compound; symmetry; theory; result
GaInSSe2; R3m, no. 160; OFR2; reciprocal of the direction-averaged inverse hole effective mass 0.557 m₀
TmCu2In; Fm-3m; r2SCAN meta-GGA; "reflectivity for light of wavelength 450 nm 41 %; reflectivity for light of wavelength 550 nm 54 %; reflectivity for light of wavelength 633 nm 50 %; reflectivity for light of wavelength 650 nm 51 %"